Calculated properties

Q: What does r2SCAN+rVV10 and r2SCAN give for monoclinic Sr2AlGeAs in P2_1/m?
A: The average LO phonon energy is 21 meV.

Task: estimate the r2SCAN+rVV10 result for monoclinic ScOI in C2/m (at 600 K).
Answer: 50% thermal conductivity accumulation frequency 65 1/cm and 90% thermal conductivity accumulation frequency 468 1/cm

Q: What does DFT (LDA) give for CaRuFeP2 in I-4m2?
A: The N(E) within ~0.2 eV of E_F is 0.374 states/eV per atom.

Q: What does r2SCAN+rVV10 with HSE06 band edges give for the 2D heterostructure GaGeTe/phosphorene (remark: this method failed a lab check: barrier for holes)?
A: The valence band offset of phosphorene with respect to GaGeTe is 0.00465 eV.